Compound  Symmetry  Case  Method  Third-order force as a percentage of the second-order force for classical thermal displacements  100 × τ_4ph⁻¹/τ_total⁻¹ for heat-carrying modes  Coherence contribution to lattice thermal conductivity in percent
CaNi₂O₄  P2/c  absolute temperature 600 K  r2SCAN+U  21  8  23
Na₄GeO₄  P1̄  absolute temperature 600 K  r2SCAN  27  14  35
Y₃NbO₇  C222₁  absolute temperature 300 K  r2SCAN  14  25  33
Fe(SeO4)F  C2/c  at 300 K  r2SCAN+U  16  19  11